| Formula | Space group | System | Method | Result |
|---|---|---|---|---|
| PdMgF$_{6}$ | R$\bar{3}$ | - | G0W0+BSE | E$_{X}$ (lowest bright state) 4.131 eV |
| K$_{2}$AgRhH$_{6}$ | P$\bar{3}$m1 | in the unit cell of Rb$_{2}$AgRhH$_{6}$ | G0W0+BSE | E$_{X}$ (lowest bright state) 3.750 eV; refractive index at λ = 589 nm from the Bethe–Salpeter equation 1.920 |
| layered LiCoO₂ | - | - | HSE06+BSE | E$_{X}$ (lowest bright state) 3.819 eV |